{"formula": "Bi4ScY2Ca", "sg": "P2/m", "xc": "r²SCAN+rVV10", "real permittivity ε′ at 633 nm": 4.9, "absorptive part ε_2 of the complex permittivity for 633 nm light": 11}
{"formula": "PdNa2S2", "sg": "Cmc2_1", "xc": "DFT-r2SCAN", "remark": "signs depend on the cell's orientation", "piezoelectric stress coefficient e15 [C/m2]": -0.12, "piezoelectric stress coefficient e24 [C/m2]": -0.09, "piezoelectric stress coefficient e31 [C/m2]": 0.04, "piezoelectric stress coefficient e32 [C/m2]": 0.06, "piezoelectric stress coefficient e33 [C/m2]": -0.06}
{"formula": "AlGa2Y2", "sg": "C2/m", "xc": "DFT-r2SCAN", "saturation magnetization [T]": 0.074, "spin polarization at E_F [%]": -19}
{"formula": "OsTi5", "sg": "Cmmm", "case": "(010) facet", "xc": "DFT-r2SCAN", "E_surf [J m⁻²]": 2.3}
{"formula": "GaNd4SbS9", "sg": "Aea2", "xc": "DFT-r2SCAN", "V_zz(Ga) [×10²¹ V/m²]": -2.05, "EFG asymmetry parameter η at the Ga site": 0.82, "unsigned quadrupole coupling constant (QCC) of Ga [MHz]": 8.47, "highest nuclear quadrupole resonance frequency of gallium [MHz]": 4.68, "V_zz(Sb) [×10²¹ V/m²]": -26.1, "EFG asymmetry parameter η at the Sb site": 0.68}
{"formula": "BiCr2AgBr8", "sg": "I422", "xc": "DFT-r2SCAN", "remark": "not the ground state", "orientationally averaged effective hole mass (harmonic average) [mₑ]": 5.041}
{"formula": "Ca6Te5", "sg": "C2/m", "xc": "r²SCAN+rVV10 shifted to the HSE06 gap", "calculated absorption onset relative to the band gap [eV]": 0.25, "direct optical absorption onset E_onset at 10 μm⁻¹ [eV]": 1.39, "direct optical absorption coefficient α at λ = 589 nm [per μm]": 14, "maximum theoretical PV efficiency for a 0.5-micrometer-thick absorber (direct absorption only) [%]": 21.2}
{"formula": "Ti3ZrPb4O12", "sg": "I4mm", "xc": "DFT-r2SCAN", "pressure coefficient of the highest-frequency mode [cm-1/GPa]": 0.0, "Grüneisen parameter γ_i of the highest-wavenumber mode": 0.00, "bulk modulus B [GPa]": 53}
{"formula": "PbCu2Er2", "sg": "P4/mbm", "xc": "DFT-r2SCAN", "remark": "4f moments left out", "net magnetization [μB per atom]": 0.0}
{"formula": "Ga4MnMgSe8", "sg": "P-4", "case": "(102) facet, outermost layer MgGa2Se3, subsurface Se, from the bulk band edges", "xc": "r²SCAN+rVV10", "surface ionization potential (IP) [eV]": 6.2}
{"formula": "ordered Hf0.25Zr0.75O2", "sg": "R-3m", "xc": "MACE-MPA-0 (machine-learned potential)", "ΔH_f [eV/atom]": -3.5}
{"formula": "VTiCrSe4", "sg": "Cm", "xc": "r²SCAN+SOC", "magnetic anisotropy constant K [MJ/m³]": 0.19, "magnetocrystalline anisotropy energy [meV per magnetic atom]": 0.055}
{"formula": "CsSb2F7", "sg": "C2/c", "case": "electrons", "xc": "r²SCAN+SOC", "maximum power factor divided by relaxation time at 300 K [×10¹⁰ W/(m K² s)]": 5.5, "maximum power factor divided by relaxation time at 600 K [×10¹⁰ W/(m K² s)]": 11, "maximum power factor divided by relaxation time at 900 K [×10¹⁰ W/(m K² s)]": 15}
{"formula": "NaZnSO4F", "sg": "C2/c", "xc": "DFT-r2SCAN", "C11 [GPa]": 103, "C12 [GPa]": 42.9, "C13 [GPa]": 39.5, "C22 [GPa]": 171, "C23 [GPa]": 54.1, "C33 [GPa]": 110}
{"formula": "Ge0.31Ti0.31Si0.19Te0.19O2 glass", "xc": "r²SCAN with HSE06's shift", "remark": "a learned potential made the glass", "calculated Tauc bandgap E_g [eV]": 4.234, "n (λ = 633 nm)": 1.871}
{"formula": "Ba10Sb4O3", "sg": "I4/mmm", "xc": "r²SCAN+rVV10", "intraband plasma frequency [eV]": 2.09, "√⟨v_F²⟩ [×10⁵ m/s]": 3.62, "ρ_0λ product [×10⁻¹⁶ Ω m²]": 43.1, "minimum plasma frequency [eV]": 0.88, "maximum plasma frequency [eV]": 2.48, "product of resistivity and electron mean free path along the most favourable axis [×10⁻¹⁶ Ω m²]": 31.0}